We ran PBEsol+DMFT on zvyagintsevite (Pd$_3$Pb) and found that its Sommerfeld constant is 1.004 mJ/(mol K²).